With r2SCAN, we obtain for AlAg4Mg5 (P4/mmm, no. 123) a silver 4d density of states at the Fermi energy per eV per silver atom of 0.029 and an aluminum 3p density of states at the Fermi energy per eV per aluminum atom of 0.51.
Calculations on AgPd14Ti (P4/mmm, no. 123) with r2SCAN yield a titanium 3d density of states at the Fermi energy per eV per titanium atom of 0.24, a palladium 4d density of states at the Fermi energy per eV per palladium atom of 1.08 and a silver 4d density of states at the Fermi energy per eV per silver atom of 0.070.
Calculations on Ca2Pd3SnGe4 (P-4m2) with r2SCAN yield a calcium 3d density of states at the Fermi energy per eV per calcium atom of 0.24, a palladium 4d density of states at the Fermi energy per eV per palladium atom of 0.22, a tin 5s density of states at the Fermi energy per eV per tin atom of 0.035, a tin 5p density of states at the Fermi energy per eV per tin atom of 0.14, a germanium 4s density of states at the Fermi energy per eV per germanium atom of 0.051 and a germanium 4p density of states at the Fermi energy per eV per germanium atom of 0.39.
With r2SCAN, we obtain for U2Re3Si5 (P4/mnc) a uranium 6d density of states at the Fermi energy per eV per uranium atom of 0.31, a uranium 5f density of states at the Fermi energy per eV per uranium atom of 1.52, a rhenium 5d density of states at the Fermi energy per eV per rhenium atom of 0.62 and a silicon 3p density of states at the Fermi energy per eV per silicon atom of 0.10.